DFT results

Formula  Space group  Theory  Remark  Result
perovskite samarium manganite  -  r2SCAN meta-GGA  4f moments left out  maximum local magnetic moment 3.24 μ_B; magnetisation μ_0M 0.00 T; energy change from FM to the most stable non-FM ordering -6 meV per magnetic atom
SrMn15TeS15  R3m  HSE06 hybrid DFT  -  maximum local magnetic moment 4.45 μ_B; magnetisation μ_0M 0.10 T; energy change from FM to the most stable non-FM ordering -60 meV per magnetic atom
Mn2Ti3SnO12  Cmm2  r²SCANh  -  maximum local magnetic moment 2.56 μ_B; magnetisation μ_0M 0.00 T; energy change from FM to the most stable non-FM ordering -2 meV per magnetic atom
intermetallic W6Co5Al2  #12  r2SCAN meta-GGA  the magnetic order is undecided  maximum local magnetic moment 1.34 μ_B; magnetisation μ_0M 0.10 T; absolute spin polarisation at the Fermi level 6 %; energy change from FM to the most stable non-FM ordering -9.1 meV per magnetic atom
tin iridium oxide (Sn2IrO6)  #31  r²SCAN+rVV10  the magnetic order is undecided  maximum local magnetic moment 0.26 μ_B; magnetisation μ_0M 0.02 T; absolute spin polarisation at the Fermi level 0.00 %; energy change from FM to the most stable non-FM ordering -1 meV per magnetic atom
indium vanadium telluride (In2VTe4)  #164  r²SCAN+rVV10  the magnetic order is undecided  maximum local magnetic moment 2.60 μ_B; magnetisation μ_0M 0.15 T; energy change from FM to the most stable non-FM ordering -1 meV per magnetic atom
potassium titanium telluride (K3TiTe3)  #64  r²SCAN+rVV10  -  maximum local magnetic moment 0.48 μ_B; magnetisation μ_0M 0.00 T; energy change from FM to the most stable non-FM ordering -13 meV per magnetic atom
Ni2Sc2O5  P21/c  r²SCAN+U  -  maximum local magnetic moment 1.68 μ_B; magnetisation μ_0M 0.00 T; energy change from FM to the most stable non-FM ordering -51 meV per magnetic atom
MgSc2MoO6  R3  r2SCAN meta-GGA  -  maximum local magnetic moment 1.03 μ_B; magnetisation μ_0M 0.00 T; energy change from FM to the most stable non-FM ordering -2 meV per magnetic atom
SrVO3  P4/mbm  r²SCAN+U  -  maximum local magnetic moment 0.74 μ_B; magnetisation μ_0M 0.00 T; energy change from FM to the most stable non-FM ordering -31 meV per magnetic atom
Mn2FeGeO6  #33  r²SCAN+U  -  maximum local magnetic moment 4.05 μ_B; magnetisation μ_0M 0.00 T; energy change from FM to the most stable non-FM ordering -3 meV per magnetic atom
aluminum vanadium oxide (Al2VO4)  #74  r2SCAN meta-GGA  -  maximum local magnetic moment 2.07 μ_B; magnetisation μ_0M 0.00 T; energy change from FM to the most stable non-FM ordering -293.1 meV per magnetic atom